## SrLaON [P4/mmm, #123]
r2SCAN meta-GGA results
hole mass (in the ab plane): 0.50 m_e
hole mass (along c): 1.8 m_e

## NaNbF6 [Fm-3m, #225]
r2SCAN meta-GGA results
volume: 18 Å³/atom

## BaCaZnIn [F-43m]
DFT (PBEsol) results
lowest optical phonon at the zone centre (negative if imaginary): 63.58 cm⁻¹

## Mg7FeSi4O16 [P-1, #2]
r2SCAN+U results
highest phonon frequency: 1058 cm-1
highest longitudinal phonon frequency at gamma: 1058 cm-1
mean phonon frequency: 460 cm-1
Debye temperature of the mean phonon frequency: 883 K
widest phonon gap: 189 cm-1
zero point energy: 85.6 meV/atom

## PbUHfO6 [P-31c, #163]
r2SCAN meta-GGA results
quadrupole coupling size (Hf): 714 MHz
highest NQR line (Hf): 153 MHz
field gradient Vzz (O): -1.55 ×10²¹ V/m²
field gradient's asymmetry (O): 0.76
quadrupole coupling size (O): 0.959 MHz
highest NQR line (O): 0.264 MHz

## HfBr (0001) surface [R-3m, #166]
r2SCAN+rVV10 results
surface energy: 0.1 J/m2

## LiYCuIn [F-43m, #216]
r2SCAN meta-GGA results
energy of formation: -0.4 eV/atom

## Cs6AgAuS2 [P-6m2, #187]
HSE06 hybrid DFT results
energy of formation: -0.6 eV/atom

## LaAlTiO5 [C2/c, #15], -1.5% biaxial strain in the (001) plane
r2SCAN meta-GGA results
volume: 12 Å³/atom

## Ba2ZnBiAs [Cmc21]
r2SCAN+rVV10 results
bulk over shear modulus: 1.94
longitudinal sound speed: 3.19 km/s
transverse sound speed: 1.76 km/s
mean sound speed: 1.97 km/s
Debye temperature: 181 K
minimum lattice thermal conductivity: 0.36 W/(m K)

## GdC6N9 [Cmcm, #63]
r2SCAN meta-GGA results
electrons per atom (filled shells, N 2p): 3.7
band centre from the valence band top (filled shells, N 2p): -3.48 eV

## AgHg2InS4 [Cm, #8]
r2SCAN + spin-orbit coupling results
remark: The undoped crystal's own electrons and holes change the coefficient by 10 μV/K or more up to 10¹⁹ per cm³ at 300 K, up to 10²⁰ at 600 K and up to 10²⁰ at 900 K, and the second set's often at heavier doping and lower temperature too. Those values, of which some even have their sign reversed, hang on the gap, and on giving electrons and holes the same relaxation time. r2SCAN usually makes a gap too narrow. HSE06 gives these bands a gap of 0.68 eV
undoped Seebeck coefficient (best conducting, 300 K): -32 μV/K
undoped Seebeck coefficient (best conducting, 600 K): -6 μV/K
undoped Seebeck coefficient (best conducting, 900 K): 1 μV/K
undoped Seebeck coefficient (second, 300 K): -168 μV/K
undoped Seebeck coefficient (second, 600 K): -144 μV/K
undoped Seebeck coefficient (second, 900 K): -137 μV/K

## Cd5Hg2Te7 [R3m, #160], +3% biaxial strain in the (0001) plane, other dimensions held
r2SCAN meta-GGA results
mean distance to the nearest neighbour: 2.881 Å
shortest distance from Cd to its first shell of neighbours: 2.875 Å
longest distance from Cd to its first shell of neighbours: 2.906 Å

## Ti(AsO4)F [C2/c, #15], at 600 K
r2SCAN meta-GGA results
frequency below which heat is carried in 100 nm grains (50%): 83 cm-1
frequency below which heat is carried in 100 nm grains (90%): 352 cm-1

## Ba2SrPt [Pnna], (010) surface, ending in half a plane of Sr over Ba
r2SCAN meta-GGA results
tensile surface stress averaged over directions: 0.1 N/m

## C6H18Cl4CoN2 [P-1, #2]
r2SCAN+rVV10 results
energy of formation: -0.4 eV/atom

## Mg5CdTe3Se3 [Pmm2, #25]
DFT (PBEsol) results
computed band gap: 0.0 eV

## In2SnS5 [P1]
r2SCAN+rVV10 shifted to the HSE06 gap results
computed onset above band gap: 0.09 eV
onset of direct absorption at 10 per μm: 3.30 eV
direct absorption at 589 nm: 0.00 per μm
efficiency of an ideal solar cell 0.5 μm thick by direct absorption: 11.9 %

## BaHfN2 [P4/nmm], gap: HSE06, wavelength: 589, thickness: 500
r2SCAN+rVV10 with independent particles and HSE06's gap results
spread of the onset of absorption between polarisations: 0.50 eV
absorption coefficient at 589 nm: 0.00 per μm
limiting solar efficiency of a film 500 nm thick: 16.0 %
electronic permittivity by independent particles: 6.26

## Tl3MgNi2F9 [P-3m1, #164]
r2SCAN+U results
field gradient Vzz (Mg): 0.018 ×10²¹ V/m²
field gradient's asymmetry (Mg): 0.00
quadrupole coupling size (Mg): 0.088 MHz
highest NQR line (Mg): 0.026 MHz
field gradient Vzz (Ni): 0.007 ×10²¹ V/m²
field gradient's asymmetry (Ni): 0.00

## Lu2ReC2 [Pnma, #62]
r2SCAN meta-GGA results
states at the Fermi level per eV per atom of its element (Lu 5d): 0.38
states at the Fermi level per eV per atom of its element (Lu 4f): 0.005
states at the Fermi level per eV per atom of its element (Re 5d): 0.37
states at the Fermi level per eV per atom of its element (C 2p): 0.12

## Mn2Ti3Nb(PO4)6 [R3, #146]
r2SCAN+U shifted to the HSE06 gap results
computed onset above band gap: 0.00 eV
onset of direct absorption at 10 per μm: 1.36 eV
direct absorption at 589 nm: 0.00 per μm
efficiency of an ideal solar cell 0.5 μm thick by direct absorption: 16.1 %

## Cs4Ag6S5 [P31m, #157]
r2SCAN+rVV10 results
hole mass (in the ab plane): 1.8 m_e
hole mass (along c): 4.4 m_e

## CrFe3Sb4 [P-3m1], (10-10) surface, 10.2 Å film
DFT (PBEsol) results
mean distance to the nearest neighbour: 2.528 Å
distance between the film's outermost nuclei: 9.054 Å
shortest distance between two atoms: 2.401 Å